First-principles data

## Y2Os2Al (C2/c)
r²SCAN results
remark: the magnetic order is undecided
magnetic moment: 0.58 μB/formula unit

## Zr₂N₂Po (P6₃/mmc, hexagonal)
HSE06 results
magnetic moment: 0.00 μB/formula unit

## scandium orthotantalate (ScTaO₄) (P2₁/c, monoclinic)
r²SCAN results
magnetic moment: 0.00 μB/formula unit

## ZnMnOTe (P3m1, trigonal)
PBE results
remark: another spin order may be lower
magnetic moment: 5.00 μB/formula unit

## Ir₆CoFe₂ (P3̄1m, trigonal)
r²SCAN+SOC results
remark: another spin order may be lower
magnetic moment: 8.12 μB/formula unit

## Pd₅B (P2₁/c, monoclinic)
r²SCAN results
magnetic moment: 0.00 μB/formula unit

## Ag₂CrO₆P (C2/m, monoclinic)
r²SCAN+U results
magnetic moment: 1.0 μB/formula unit

## LaPtNi4 (Cmmm)
r²SCAN results
magnetic moment: 1.74 μB/formula unit

## CoBaO₂ (P4/nmm, tetragonal)
PBEsol+SOC results
remark: not the ground state
magnetic moment: 2.95 μB/formula unit

## PtCo₂Mn (P4/mmm, tetragonal)
HISS results
magnetic moment: 8.55 μB/formula unit

## Ba2PCl (Pnma)
r²SCAN+rVV10 results
magnetic moment: 0.00 μB/formula unit

## BeTa₂ (I4/mcm, tetragonal)
r²SCAN results
magnetic moment: 0.00 μB/formula unit